{"compound": "O2Sb2Se", "space_group": "P21/m, No. 11", "method": "MACE-MPA-0+D3(BJ) (machine-learned potential)", "cell volume [Å³]": 212.0, "number of atoms in the cell": 10, "volume per atom [Å³]": 21.20}
{"compound": "Co9Hf2Zr", "space_group": "R-3m, No. 166", "method": "r²SCAN", "cell volume (hexagonal axes) [Å³]": 450.5, "number of formula units Z": 3}
{"compound": "CIn4", "space_group": "P-1, No. 2", "method": "r²SCAN", "unit cell volume [Å³]": 1861, "number of atoms in the cell": 80}
{"compound": "Nb2Pd3Pt3", "space_group": "C222", "method": "r²SCAN", "volume of the unit cell [Å³]": 247.4, "number of atoms in the cell": 16, "volume per atom [Å³]": 15.46}
{"compound": "CsO8S2Sc", "space_group": "P-3m1, No. 164", "method": "r2SCAN+rVV10", "unit cell volume [Å³]": 199.8, "number of atoms in the cell": 12}
{"compound": "BaIn2O6Sr", "space_group": "Fm-3m, No. 225", "method": "PBEsol", "volume of the unit cell [Å³]": 582.1, "number of atoms in the cell": 40, "volume per atom [Å³]": 14.55}
{"compound": "Co3Ga2InSc6", "space_group": "Cmmm, No. 65", "method": "r²SCAN", "remark": "doubtful", "volume of the conventional unit cell (Z = 2) [Å³]": 429.8}
{"compound": "MoO5Zr", "space_group": "C2/c, No. 15", "method": "r²SCAN", "unit cell volume (Z = 4) [Å³]": 461.7}
{"compound": "Au2Ba6P", "space_group": "Pnnm, No. 58", "method": "r²SCAN", "volume of the conventional unit cell (Z = 2) [Å³]": 882.4}
{"compound": "HfNb2TiO8", "space_group": "Pm", "method": "r²SCAN", "cell volume V [Å³]": 139.8, "number of formula units Z": 1, "volume per atom [Å³]": 11.65}
{"compound": "Ge2P3SbZn2", "space_group": "C2, No. 5", "method": "r²SCAN", "unit cell volume [Å³]": 348.8, "number of atoms in the cell": 16}
{"compound": "Zr4Zn3Al", "space_group": "P4/mmm", "method": "r²SCAN", "unit-cell volume (8 atoms) [Å³]": 148.4}